We ran r²SCAN+rVV10 on C10H20N2O2 (space group P-1, no. 2) and found that its energy above the ground-state hull is 69 meV/atom, its cohesive energy E_c is 4.39 eV/atom and its crystal density is 1.21 g/cm³.

When positive charge carriers (holes) in BaZnGe (space group P63/mmc, no. 194) is calculated with r²SCAN + spin-orbit coupling (remark: The undoped crystal's own electrons and holes change the coefficient by 10 μV/K or more up to 10²¹ per cm³ at 300 K, up to 10²¹ at 600 K and up to 10²¹ at 900 K, and the second set's often at heavier doping and lower temperature too. Those values, of which some even have their sign reversed, hang on the overlap, and on giving electrons and holes the same relaxation time. r2SCAN can close a real gap. HSE06 gives these bands no gap), the Seebeck coefficient α for a doping density of 1e+18/cm³ at 900 K is -1 μV/K, the Seebeck coefficient α for a doping density of 1e+19/cm³ at 900 K is -1 μV/K, the Seebeck coefficient α for a doping density of 1e+20/cm³ at 900 K is 1 μV/K and the Seebeck coefficient α for a doping density of 1e+21/cm³ at 900 K is 27 μV/K.

When CuP (space group Cmcm, no. 63) is calculated with PET-OMAD-S (machine-learned potential), the V/N is 14.6 A^3/atom.

When interstitial Ti in In2TiO5 (space group Pnma) is calculated with HSE06 (remark: further charges may be stable), the ε(4+/3+) − E_v is 3.17 eV, the E_c − ε(4+/3+) is 0.52 eV, the ε(+/0) − E_v is 3.69 eV and the E_c − ε(+/0) is 0.00 eV.